First-principles data

Sc2GeSe [P3m1] was studied in MACE-MPA-0 (machine-learned potential), where its volume of the unit cell equals 168.3 Å³ and its number of formula units Z equals 2.
Within PBEsol, indium monoantimonide-I is found to have a volume of the unit cell (Z = 4) of 277.4 Å³ and a volume per atom of 34.68 Å³.
MgHfFe4 [F-43m] was studied in r²SCAN, where its volume of the unit cell (24 atoms) equals 341.5 Å³ and its volume per atom equals 14.23 Å³.
Within LAK, TaPt₃ [No. 11] is found to have a volume of the unit cell of 257.9 Å³ and a number of atoms in the cell of 16.
Within r²SCAN, LaScNi₂Sn₂ [No. 164] is found to have a volume of the unit cell of 125.6 Å³ and a number of formula units Z of 1.
PtAu₂O₅ [No. 74] was studied in r²SCAN, where its volume of the unit cell (32 atoms) equals 468.5 Å³ and its volume per atom equals 14.64 Å³.
Within PBEsol, SrCaRh₂Zn [No. 44] is found to have a volume of the unit cell (10 atoms) of 206.9 Å³.
Within PBE+U, Na₂TiCr₂O₇ [No. 69] is found to have a volume of the unit cell (96 atoms) of 1098 Å³.